According to a photodiode's simulation (drift-diffusion, with HSE06's gap and carriers and r2SCAN+rVV10's spectrum), In6S7 (P2_1/m, #11) has a photodiode cut-off frequency of 9.62 GHz, a bandwidth × quantum efficiency of 6.27 GHz and a saturation current density J_sat of 6567.4 A/cm².

According to a photodiode's simulation (drift-diffusion, with HSE06's gap and AMSET on r2SCAN's bands), TlMg2SbO6 (P-1) has a photodiode cut-off frequency of 14.67 GHz, a bandwidth × quantum efficiency of 14.67 GHz, a saturation current density J_sat of 1469.3 A/cm² and a QE (λ = 266 nm) of 100 %.